First-principles data

clinopyroxene MgGeO3 (C2/c) was studied in rigid-ion Morse (force field), where its volume of the unit cell equals 464.3 Å³, its number of formula units Z equals 8 and its volume per atom equals 11.61 Å³.